Calculated properties

* Al in Im-3m, cubic: LDA volume of the unit cell (2 atoms) 32.65 Å³, volume per atom 16.32 Å³
* intermetallic TiW6Al in P4/mmm, tetragonal: PBEsol unit cell volume (8 atoms) 124.0 Å³
* fcc Co: r2SCAN unit cell volume 43.28 Å³, number of atoms in the cell 4
* MgDy4Co in F-43m: PBE volume of the conventional unit cell (Z = 16) 2475 Å³, volume per atom 25.78 Å³
* Sr2TaVO6 (strontium tantalum vanadium oxide) in I4/m, tetragonal: r2SCAN+U conventional cell volume (Z = 2) 249.0 Å³, volume per atom 12.45 Å³
* CsAgHfF6 (cesium silver hafnium fluoride) in P312, trigonal: HSE06 volume of the conventional unit cell 204.8 Å³, number of atoms in the cell 9
* Sr2PtCuAs2 (strontium platinum copper arsenide) in P-6m2, hexagonal: r2SCAN unit-cell volume 138.6 Å³, number of atoms in the cell 6, volume per atom 23.10 Å³
* ZrHf2N (zirconium hafnium nitride) in P4/nmm, tetragonal: PBEsol conventional cell volume 135.2 Å³, number of formula units Z 2, volume per atom 16.89 Å³
* intermetallic W7Cr in R-3m, rhombohedral: r2SCAN unit cell volume (hexagonal axes) 740.2 Å³, number of formula units Z 6
* Mg2HgZnTe4 in Pmm2: HSE06 cell volume V (8 atoms) 263.2 Å³
* La2Pd6P3 (lanthanum palladium phosphide) in P-62m, hexagonal: PBEsol conventional cell volume 193.3 Å³, number of formula units Z 1
* intermetallic PtNiAl2 in P4/mmm, tetragonal: HSE03 unit cell volume (4 atoms) 52.31 Å³
* vacancy-ordered double perovskite Cs2PtI6: PBE unit cell volume (36 atoms) 1628 Å³
* intermetallic GaAlBi2 in P-4m2, tetragonal: WC unit cell volume 127.5 Å³, number of atoms in the cell 4
* TaRu5Si4 in P4/mmm: PBEsol volume of the conventional unit cell (Z = 1) 129.2 Å³
* Ca3SiO5 in P-43m, cubic: PBEsol volume of the unit cell (Z = 1) 121.5 Å³
* K40Cu7GaO16Se8 in Imm2: HSE06 conventional cell volume (Z = 2) 3979 Å³
* In2GaSe2S in P3m1, trigonal: SevenNet-l3i5+D3(BJ) (machine-learned potential) conventional cell volume (Z = 2) 322.3 Å³
* BaSrCaP2 in P3m1: r2SCANh volume of the conventional unit cell 163.6 Å³, number of atoms in the cell 5
* Hg3Zn3S2Te4 in P3m1, trigonal: HSE06 unit cell volume 348.2 Å³, number of formula units Z 1
* SbNbS4 in Cmmm: PET-OMAD-S (machine-learned potential) cell volume (12 atoms) 271.3 Å³
* MnV2Se3 (manganese vanadium selenide) in P63/mmc, hexagonal: r2SCAN unit-cell volume 229.1 Å³, number of atoms in the cell 12, volume per atom 19.09 Å³
* RbBrF2 in R-3m, rhombohedral: r2SCAN conventional cell volume (hexagonal axes, 12 atoms) 323.0 Å³
* NbCo2P in Pnma: r2SCAN conventional cell volume (Z = 8) 387.5 Å³